LDA run on Mg1 P1 Pt5 (space group P4/mmm), Ag incorporated on the Mg sublattice (Ag_Mg), site fraction 1/4 (remark: doubtful: it includes the strain energy of another functional's geometry) finished: substitution energy = 3.10 eV
PBEsol run on LaIr3Pt2 (space group P6/mmm), Au substituting for Pt, 1 in 12 finished: substitution energy = 0.54 eV
PBEsol run on ordered Hf₀.₃₇₅Zr₀.₆₂₅N (space group P-1), C incorporated on the N sublattice (C_N) (site 2 of 4), site fraction 1/16 finished: substitution energy = 1.60 eV
MS-PBEl run on Ga1 La2 Te1 (space group Cmcm), Cd incorporated on the Ga sublattice (Cd_Ga), site fraction 1/8 (remark: doubtful: it includes the strain energy of another functional's geometry) finished: substitution energy = 0.73 eV
SevenNet-l3i5 (machine-learned potential) run on Sr2Pd2In3 (space group C2/m), Sn substituting for In (4-fold site), 1 in 12 finished: substitution energy = -0.23 eV
PET-OMat-S (machine-learned potential) run on Pt₂Si (diplatinum silicide) (space group P31m), Pb incorporated on the Si sublattice (Pb_Si) (site 1 of 2), site fraction 1/9 finished: substitution energy = 3.20 eV
HSE06 run on Pt2Ni12Ge7 (space group P-6), In substituting for Ge (site 1 of 3), 1 in 14 (remark: doubtful: it includes the strain energy of another functional's geometry) finished: substitution energy = 1.39 eV
MACE-MPA-0 (machine-learned potential) run on C4 Hf1 Nb3 (space group Cmmm), Sc incorporated on the Nb sublattice (Sc_Nb) (site 1 of 2), site fraction 1/12 finished: substitution energy = -0.32 eV